First-principles data

* Y₂PdGa [P4/mmm]: DFT-r2SCAN ε′(633 nm) -2.6, imaginary part of the dielectric function at 633 nm 17
* Sc₄GaGeN₂ [P-6m2]: DFT-r2SCAN ε′(633 nm) -0.82, imaginary part of the dielectric function at 633 nm 12
* Ba₂Au₆ZnAl [R-3m]: DFT-r2SCAN ε′(633 nm) -5.9, imaginary part of the dielectric function at 633 nm 15
* AuSn₂ [Pnnm]: DFT-r2SCAN ε′(633 nm) -13, imaginary part of the dielectric function at 633 nm 39
* Y₁₂Pd₆Al [Im-3]: DFT-r2SCAN ε′(633 nm) -3.5, imaginary part of the dielectric function at 633 nm 18
* Ti₂TaS₆ [P-31m]: r2SCAN+rVV10 ε′(633 nm) 6.5, imaginary part of the dielectric function at 633 nm 12
* Zr₃NbC₂N₂ [R-3m]: DFT-r2SCAN ε′(633 nm) -5.6, imaginary part of the dielectric function at 633 nm 3.1
* Er₄Sb₃ [I-43d]: r2SCAN+rVV10 ε′(633 nm) 2.6, imaginary part of the dielectric function at 633 nm 12
* La₃Mg₂Ag₄ [C2/m]: DFT-r2SCAN ε′(633 nm) -11, imaginary part of the dielectric function at 633 nm 12
* Y₂PdGa₆ [P-3m1]: DFT-r2SCAN ε′(633 nm) -5.5, imaginary part of the dielectric function at 633 nm 24
* ZrPdZnAl [F-43m]: DFT-r2SCAN ε′(633 nm) -1.1, imaginary part of the dielectric function at 633 nm 15
* AgCuS₂ [Pmmm]: DFT-r2SCAN ε′(633 nm) 1.1, imaginary part of the dielectric function at 633 nm 7.8
* Hf₂SnSb₃ [P-4m2]: DFT-r2SCAN ε′(633 nm) 14, imaginary part of the dielectric function at 633 nm 20
* NiZrTe₂ [Cmce]: r2SCAN+rVV10 ε′(633 nm) 5.0, imaginary part of the dielectric function at 633 nm 11
* RbHg₃F₉ [P6/mmm]: DFT-r2SCAN ε′(633 nm) 0.06, imaginary part of the dielectric function at 633 nm 0.19
* La2Ni4InAs3 [P-4m2]: DFT-r2SCAN ε′(633 nm) 2.4, imaginary part of the dielectric function at 633 nm 16